Computed values

[DFT-LDA] BaAs2H8 in C2/m (remark: doubtful: it includes the strain energy of another functional's geometry): energy of formation = -0.03 eV per atom
[r2SCAN+rVV10] LiTi3Se6 in P-3m1: net moment = 0.09 μB per atom
[r2SCAN+rVV10] TcCl4 (technetium(IV) chloride) in Pbca: mean on site force constant (Tc) = 303 N/m, mean on site force constant (Cl) = 105 N/m
[r2SCAN+U] DyNi(SO4)(OH)3 in Pnma: bulk modulus = 83 GPa
[GGA-PBEsol] NbMo2Co3 in P-6m2: computed band gap = 0.00 eV
[r2SCAN meta-GGA] Na3YSc2S6 in C2/m: electron density of states mass = 1.6 m_e, effective density of conduction states at 300 K = 5.1e+19 per cm³, distance to the next conduction band = 0.24 eV, hole mass = 0.83 m_e, hole density of states mass = 1.7 m_e, effective density of valence states at 300 K = 5.6e+19 per cm³
[r2SCAN meta-GGA] Pd6CuSn2 in P42/mnm: electrons per atom (filled shells, Pd 4d) = 9.4, band centre from the Fermi level (filled shells, Pd 4d) = -3.00 eV, electrons per atom (filled shells, Cu 3d) = 9.8, band centre from the Fermi level (filled shells, Cu 3d) = -2.39 eV, electrons per atom (filled shells, Sn 5s) = 1.3, band centre from the Fermi level (filled shells, Sn 5s) = -8.37 eV
[MS-B86bl] InAl2P2As in Cm: volume = 23.3 Å³ per atom
[HSE06 hybrid DFT] GaPSe4 in P21/c: computed least direct gap = 2.21 eV, computed band gap with spin-orbit coupling = 2.18 eV
[r2SCAN meta-GGA] ZrIr6Ga5 in Cmmm: reflectance (450 nm) = 46 %, reflectance (550 nm) = 48 %, reflectance (633 nm) = 51 %, reflectance (650 nm) = 52 %
[r2SCAN+rVV10] ErAgP2Se6 in P-31c: mean electron mass = 1.40 electron masses
[r2SCAN meta-GGA] Co2Sn3S3 in R-3: shear modulus = 68.4 GPa, Young's modulus = 167 GPa, Poisson ratio = 0.22, density = 6.29 g/cm³, hydrostatic bulk modulus = 99.3 GPa, universal anisotropy index = 0.16
[r2SCAN meta-GGA] BiInRuO6 in P-31c: magnon bandwidth = 79 meV
[r2SCAN+rVV10] P-4m2 AlInP2(100) [zincblende (110)] on P63mc ZnS(10-10) [4H polytype]: work of separation = 0.65 J/m², shortest distance across = 2.32 Å, interface dipole = -0.34 eV
[r2SCAN meta-GGA] Cr7Te8 in C2/m: nearest neighbours (Cr–Te) = 2.78 Å
[r2SCAN meta-GGA] NaAcTiO4 in P4/nmm: mean Bader charge (Na) = 0.89 e, mean Bader charge (Ac) = 2.24 e, mean Bader charge (Ti) = 2.25 e, mean Bader charge (O) = -1.35 e
[mBEEF] Cs2MnF6 in P-3m1, +2% biaxial strain in the (0001) plane (remark: doubtful): mean electron mass = 6.19 electron masses
[r2SCAN+rVV10] Y4BiAs2Se in P2/m: elastic constant (C11) = 142 GPa, elastic constant (C12) = 38.1 GPa, elastic constant (C13) = 51.8 GPa, elastic constant (C22) = 142 GPa, elastic constant (C23) = 52.3 GPa, elastic constant (C33) = 126 GPa
[r2SCAN meta-GGA] Li2CuSn in F-43m: shear modulus = 38 GPa, Young's modulus = 93 GPa
[r2SCAN with spin–orbit coupling] ZnZr(SO4)3 in R3c, free holes (remark: The holes are so heavy that they may hop rather than move in bands, which the calculation assumes): Seebeck coefficient at 300 K (doping 1e+18 per cm³) = 745 μV/K, Seebeck coefficient at 300 K (doping 1e+19 per cm³) = 547 μV/K, Seebeck coefficient at 300 K (doping 1e+20 per cm³) = 348 μV/K, Seebeck coefficient at 300 K (doping 1e+21 per cm³) = 148 μV/K
[r2SCAN meta-GGA] TiW3N4 in Pm-3m, (111) surface, ending in N (out of 4 N) over TiW3: work function = 5.13 eV
[r2SCAN meta-GGA] Sc3Mg2Pd3 in Immm: electrons per atom (filled shells, Sc 3d) = 1.8, band centre from the Fermi level (filled shells, Sc 3d) = -2.24 eV, electrons per atom (filled shells, Pd 4d) = 9.3, band centre from the Fermi level (filled shells, Pd 4d) = -3.66 eV
[r2SCAN+rVV10] Zr3I2Br4 in P3m1: mean Bader basin volume (Zr) = 17.3 Å³, mean Bader basin volume (I) = 36.1 Å³, mean Bader basin volume (Br) = 30.7 Å³
[r2SCAN meta-GGA] LaZn2Al4 in Cmmm (remark: metallic, and in good metals electrons carry most of the heat): bulk over shear modulus = 2.00, longitudinal sound speed = 5.30 km/s, transverse sound speed = 2.90 km/s, mean sound speed = 3.24 km/s, Debye temperature = 363 K, minimum lattice thermal conductivity = 0.88 W/(m K)
[HSE06 hybrid DFT] HfGe3O8 in P2: volume = 9.8 Å³ per atom
[r2SCAN meta-GGA] La2IrPdAu in P4/nmm: unscreened plasma energy of free electrons = 3.83 eV, least unscreened plasma energy over polarisations = 2.64 eV, lowest plasmon = 10.98 eV, sunlight absorbed by an opaque piece = 47 %, daylight through a 10 nm film = 23 %, width of hyperbolic range = 0.00 eV
[r2SCAN meta-GGA] Mg4CdSnS6 in P2/m: hole mass (harmonic mean over directions) = 0.596 m_e
[r2SCAN meta-GGA] BaAgAu2Sn in I-4m2: states at the Fermi level = 0.42 per eV per atom
[r2SCAN with HSE06 band edges] scheelite-type strontium chromate(VI), N_O defect (remark: further charges may be stable): transition level above valence band (+3/+1) = 1.51 eV, transition level below conduction band (+3/+1) = 2.34 eV
[r2SCAN+rVV10] La3Au3Bi4 in I-43d, (100) facet, a half-occupied layer of La2Au2 termination above 2 Bi: tensile surface stress averaged over directions = 1.0 N/m
[r2SCAN with HSE06's shift] amorphous As29In17Se54 (remark: a learned potential made the glass): refractive index at 1550 nm = 2.957
[r2SCAN meta-GGA] Sc3AuZn8 in R3m: width of hyperbolic range = 0.00 eV, mean interband ε2 from 800 to 2500 nm = 53